[hybrid DFT (HSE06)] hexagonal potassium beryllium nickel fluoride KBe3NiF9 (P-6c2): calculated electronic band gap = 6.80 eV
[hybrid DFT (HSE06)] orthorhombic scandium titanium nitride ScTi2N3 (Immm): calculated electronic band gap = 0.00 eV
[DFT (PBEsol)] orthorhombic calcium magnesium sulfide CaMg2S3 (Immm): calculated electronic band gap = 2.91 eV
[DFT (r2SCAN)] orthorhombic Zr-Cr-Fe compound Zr2Cr3Fe (Amm2): calculated electronic band gap = 0.00 eV
[DFT (PBEsol)] orthorhombic Cu-Co-Ga compound Cu5Co6Ga (Cmmm): calculated electronic band gap = 0.00 eV
[DFT (r2SCAN)] Ba2YZrO6 (Fm-3m): calculated electronic band gap = 0.00 eV
[hybrid DFT (HSE06)] monoclinic strontium bismuth gallium sulfide SrBiGaS4 (P21/m): calculated electronic band gap = 2.43 eV
[GAM] trigonal calcium iridium aluminum oxide CaIrAlO6 (P-31c), at the lattice parameters of BaIrAlO6 (remark: doubtful: the gap is so narrow that the bands may be crossed or inverted): calculated electronic band gap = 0.08 eV
[hybrid DFT (HSE06)] rhombohedral BaY2MnHPO2F2 (R3m): calculated electronic band gap = 2.55 eV
[r2SCAN+rVV10] orthorhombic lithium magnesium copper germanide LiMg4Cu4Ge4 (Pmm2): calculated electronic band gap = 0.00 eV
[hybrid DFT (HSE06)] rhombohedral Ga4B6O15 (R3): calculated electronic band gap = 6.62 eV
[hybrid DFT (HSE06)] trigonal cesium manganese molybdenum chloride CsMnMoCl6 (P312): calculated electronic band gap = 3.65 eV